Simulation summary

Q: What does PBEsol give for pyrochlore Tl2Ru2O7?
A: The conventional cell volume is 1067 Å³ and the number of formula units Z is 8.

Q: What does r²SCAN+U give for the rubidium calcium uranium bromide RbCaUBr6 [P-31c]?
A: The conventional cell volume (18 atoms) is 731.7 Å³.

Q: What does PBEsol give for Co2PtAl3 [P4/mmm]?
A: The conventional cell volume (6 atoms) is 73.67 Å³.

Q: What does HSE06 give for double perovskite Ba2ZnMoO6?
A: The conventional cell volume (40 atoms) is 531.2 Å³.

Task: estimate the r²SCAN+rVV10 result for La3SbN2 [Pmmn].
Answer: conventional cell volume (Z = 2) 291.0 Å³

Q: What does r²SCAN+rVV10 give for Li2NiOF2 [I4/mmm]?
A: The conventional cell volume is 100.8 Å³ and the number of atoms in the cell is 12.

Task: estimate the r2SCAN result for the potassium tungsten sulfide K3WS4 [Pnma].
Answer: conventional cell volume (32 atoms) 926.1 Å³

Task: estimate the PBE result for Y3Sc4N7 [R3m].
Answer: conventional cell volume (hexagonal axes) 541.4 Å³ and number of atoms in the cell 42

Task: estimate the PBE result for ThAgTl [P63mc].
Answer: conventional cell volume 156.7 Å³ and number of atoms in the cell 6

Q: What does r2SCAN give for the nickel platinum telluride Ni2PtTe2 [P21/m]?
A: The conventional cell volume is 188.4 Å³ and the number of formula units Z is 2.

Task: estimate the LDA result for RhCoHgAl [F-43m].
Answer: conventional cell volume (Z = 4) 221.8 Å³

Q: What does SevenNet-0 (machine-learned potential) give for MnTe [P63/mmc] (remark: doubtful: it relaxed to a cell whose proportions differ from the given one's by over 8%)?
A: The conventional cell volume (Z = 2) is 91.56 Å³.

Task: estimate the PBEsol result for the sodium bismuth tungsten selenide NaBiW2Se8 [C2/m].
Answer: conventional cell volume (48 atoms) 1214 Å³

Q: What does HSEsol give for InBr [Cmcm]?
A: The conventional cell volume is 247.8 Å³ and the number of formula units Z is 4.

Q: What does r²SCAN+U give for the zinc manganese oxide ZnMn4O5 [I-4]?
A: The conventional cell volume is 259.2 Å³ and the number of formula units Z is 2.

Task: estimate the revTPSS result for Nb2TcOs [Fm-3m].
Answer: conventional cell volume 252.2 Å³ and number of formula units Z 4